HSE gives Ca3Ge2As4 [P21/c] a calculated band gap of 1.22 eV.
r²SCAN gives Mg₅Pd₂Sc [Immm, no. 71] an absorption of a small sphere in water (400 to 700 nm) of 22 μm²/μm³ and an absorption of a small sphere in water (700 to 1350 nm) of 3.2 μm²/μm³.
r²SCAN predicts that a Co₂Mn(021) slab [Cmcm, no. 63] (terminated by Mn over Co) has a moment within spheres of topmost atoms (Mn) of 3.90 μB and a moment within spheres of topmost atoms (Co) of 2.14 μB.
HSEsol gives GdLiMg₁₄Se₁₆ [I4/mmm, no. 139] a volume of 20.5 Å³/atom.